NaMg2In2Cl7 (C2/m, no. 12) by r2SCAN+rVV10 → enthalpy of formation -1.7 eV/atom
ScZr2Bi (Cmcm) by r2SCAN meta-GGA → enthalpy of formation -0.5 eV/atom
K3Mg2MnF9 (P-3m1, no. 164) by r2SCAN+U → enthalpy of formation -3.4 eV/atom
V2S3Se (Pm) by HSE06+D3(BJ) → enthalpy of formation -1.1 eV/atom
Ba8Al10O5(BO3)12 (P-1, no. 2) by r2SCAN meta-GGA → enthalpy of formation -3.1 eV/atom
Sc4Zr (I4/m, no. 87) by N12 (remark: doubtful: it includes the strain energy of another functional's geometry) → enthalpy of formation 0.1 eV/atom
BaLu2Se3 (P-3m1, no. 164) by optB88-vdW → enthalpy of formation -1.9 eV/atom
MnFe3Co3 (R3m, no. 160) by DFT (PBEsol) → enthalpy of formation 0.0 eV/atom
Sr2YCu3O6 (P4/mmm, no. 123) by r2SCAN meta-GGA → enthalpy of formation -2.1 eV/atom
V5Mo6Mn (Immm, no. 71) by r2SCAN meta-GGA → enthalpy of formation -0.1 eV/atom
SrNiCu2 (R3m, no. 160) by r2SCAN meta-GGA → enthalpy of formation 0.0 eV/atom
barium manganese fluoride (Cmc2_1, no. 36) by r2SCAN+rVV10 → enthalpy of formation -3.6 eV/atom
La2NiIn8 (P4/mmm) by r2SCAN meta-GGA → enthalpy of formation -0.5 eV/atom
TaI2Cl2 (Immm, no. 71) by r2SCAN+rVV10 → enthalpy of formation -1.1 eV/atom
K2MoCl4Br2 (I4/mmm) by r2SCAN meta-GGA → enthalpy of formation -1.6 eV/atom
ordered W0.5Mo0.5Pt (P4/mmm, no. 123) by PET-OMat-S (machine-learned potential) → enthalpy of formation -0.2 eV/atom
YSc4InN6 (P-3m1) by DFT-LDA → enthalpy of formation -1.9 eV/atom
Nb2AgRuIr2Cu2 (Pmmm, no. 47), superlattice with a 2 + 2 repeat by r2SCAN meta-GGA → enthalpy of formation -0.1 eV/atom
Sr2Sn3O8 (P6_3mc, no. 186) by r2SCAN meta-GGA → enthalpy of formation -2.2 eV/atom
Sn2TiSiO6 (R3) by r2SCAN+rVV10 → enthalpy of formation -2.4 eV/atom
KAsS2 (P-3m1, no. 164) by DFT (PBEsol) → enthalpy of formation -0.6 eV/atom
Nb4W3 (Cm, no. 8) by r2SCAN meta-GGA → enthalpy of formation 0.0 eV/atom
Ba3In2PaO9 (P-3m1, no. 164) by r2SCAN meta-GGA → enthalpy of formation -2.8 eV/atom
Ba5Sb2O2 (Pnma, no. 62) by HSE06 hybrid DFT → enthalpy of formation -1.9 eV/atom